DFT results

Calculations on MgPt2Ga2 (space group P-3m1) with r2SCAN yield a unit-cell volume of 84.25 Å³ and a number of atoms in the cell of 5.
Calculations on Rb2OsBr6 (space group Fm-3m, #225) with PBEsol yield a unit-cell volume (36 atoms) of 1103 Å³ and a volume per atom of 30.65 Å³.
With MS2, we obtain for La2O2Te (space group I4/mmm, #139) a unit-cell volume (Z = 2) of 220.0 Å³.
Calculations on hexagonal WO3 (space group P6/mmm, #191) with HSE06 yield a unit-cell volume of 178.3 Å³ and a number of formula units Z of 3.
With r²SCAN+rVV10, we obtain for LiH2SeI (space group Pmma, #51) a unit-cell volume (Z = 2) of 207.5 Å³ and a volume per atom of 20.75 Å³.
With r2SCAN, we obtain for Cs2Rb2BeAsP (space group R3m, #160) a unit-cell volume (hexagonal axes, 21 atoms) of 838.6 Å³.
Calculations on ScGaN2 (space group P-4m2, #115) with PBE yield a unit-cell volume of 52.94 Å³ and a number of atoms in the cell of 4.
Calculations on BaB2SnO6 (space group R-3, #148) with MACE-MPA-0 (machine-learned potential) yield a unit-cell volume (hexagonal axes) of 401.2 Å³, a number of atoms in the cell of 30 and a volume per atom of 13.37 Å³.
Calculations on Na3Mn2PuS6 (space group C2/m, #12) with r2SCAN yield a unit-cell volume of 487.7 Å³ and a number of formula units Z of 2.
Calculations on Ag2CdSnTeS2Se (space group Cm, #8) with HSE06 yield a unit-cell volume (Z = 2) of 443.7 Å³ and a volume per atom of 27.73 Å³.
Calculations on Mg5Ir2Pt (space group R-3m) with r2SCAN yield a unit-cell volume (hexagonal axes) of 381.1 Å³ and a number of atoms in the cell of 24.
With PET-OMat-S (machine-learned potential), we obtain for Zr2VZn3 (space group R-3m, #166) a unit-cell volume (hexagonal axes, Z = 3) of 306.0 Å³.
Calculations on NaPu2F7 (space group R-3m, #166) with r²SCAN+U yield a unit-cell volume (hexagonal axes, 30 atoms) of 475.2 Å³.
Calculations on Pb2Sn2S3Te (space group Cm, #8) with r2SCAN yield a unit-cell volume (16 atoms) of 448.4 Å³ and a volume per atom of 28.03 Å³.
With PBE, we obtain for AlGaO3 (space group R32, #155) a unit-cell volume (hexagonal axes, 30 atoms) of 286.4 Å³ and a volume per atom of 9.548 Å³.
Calculations on ScZn2 (space group P63/mmc) with r2SCAN yield a unit-cell volume of 198.2 Å³, a number of atoms in the cell of 12 and a volume per atom of 16.52 Å³.